Computed values

* Sc4Mg3Ru (space group P4/mmm): r2SCAN meta-GGA enthalpy of formation -0.22 eV per atom
* Cd2Al (space group Cmmm): HSE06 hybrid DFT (remark: without LO-TO splitting) highest-frequency Γ mode without LO–TO splitting 187 cm-1
* interface of In0.5625Ga0.4375As0.625P0.375 with In0.9375Al0.0625As0.5625P0.4375 on InP(110): HSE06 + spin-orbit coupling electron barrier from In0.5625Ga0.4375As0.625P0.375 into In0.9375Al0.0625As0.5625P0.4375 0.0557 eV, hole barrier from In0.5625Ga0.4375As0.625P0.375 into In0.9375Al0.0625As0.5625P0.4375 0.00458 eV, calculated band gap of In0.5625Ga0.4375As0.625P0.375 0.859 eV, calculated band gap of In0.9375Al0.0625As0.5625P0.4375 0.919 eV
* glaserite-type Cs3NaMo2O8: r2SCAN meta-GGA incompressibility 27 GPa
* Mn5CoSi6 (space group Immm): DFT (PBEsol) (remark: not the ground state) enthalpy of formation -0.34 eV per atom
* RaGdSi4N7 (space group P63mc): r2SCAN meta-GGA energy above the ground-state hull 17 meV per atom, cohesion energy 5.83 eV per atom, calculated density 6.11 g/cm³, formation energy with SOC -1.389 eV per atom
* Mg2CoIn (space group Cmcm): r2SCAN meta-GGA shear modulus G 33.2 GPa, elastic modulus (E) 83.2 GPa, Poisson's ratio ν 0.25, calculated density 4.81 g/cm³, B 54.4 GPa, Ranganathan–Ostoja-Starzewski anisotropy index 0.85
* ScHfGe4 (space group Amm2): r2SCAN meta-GGA optical absorption per unit volume of a small spherical particle in water between 400 and 700 nm 13 μm²/μm³, optical absorption per unit volume of a small spherical particle in water between 700 and 1350 nm 3.8 μm²/μm³